Computed values

## monoclinic AgCd₂AlSe₂S₂ in No. 8
AMSET without the carriers' screening of phonons (r²SCAN's bands fitted to HSE06's, with spin-orbit coupling) results
share of polar phonons in the pure crystal's scattering of electrons at 600 K: 95 %
ratio of the best axis's peak power factor with electrons at 600 K by AMSET to the worst axis's at that doping: 1.5
peak power factor with electrons at 600 K by AMSET along the best axis: 4.2 μW/(cm K²)
conductivity with 10¹⁹ electrons per cm³ at 600 K by AMSET: 79 S/cm
mobility with 10¹⁹ electrons per cm³ at 600 K by AMSET: 49 cm²/(V s)